Ba2Ru7O18 [P-1], (010) surface, ending in half a plane of RuO2 over O by r2SCAN => surface energy 1.04 J/m²
Ti4NiZn [P4/mmm], (110) surface, 8.4 Å film by r2SCAN+rVV10 (remark: doubtful: it includes the strain energy of another functional's geometry) => surface energy 2.16 J/m²
BeGeP2(211) [No. 122] by r2SCAN+rVV10 => surface energy 1.38 J/m²
TiGeSb2S6 [P6322], (11-26) surface by r2SCAN+rVV10 (remark: perhaps lowered by a distortion) => surface energy 0.25 J/m²
Gd2Tl(0001) [No. 194], a half layer of Gd termination above GdTl by r2SCAN => surface energy 1.04 J/m²
SrMg2Au4 [I4/mmm], (211) surface by r2SCAN => surface energy 0.81 J/m²
Ti4P3(100) [No. 220], a half layer of P termination above 2 Ti by r2SCAN => surface energy 1.57 J/m²
Li2Ta5Ru3Ir3Al2Sn3(001) [No. 5] by r2SCAN => surface energy 2.15 J/m²